First-principles data

| crystal | space group | functional | mass per unit volume [g/cm3] | E_compound − E_competing phases [meV/atom] | cohesive energy (E_coh) [eV/atom] | experiment |
|---|---|---|---|---|---|---|
| orthorhombic BiSCl | Pnma | r2SCAN meta-GGA | 5.62 | -35 | 2.96 | density = 6.04 g/cm³ (298 K, X-ray) |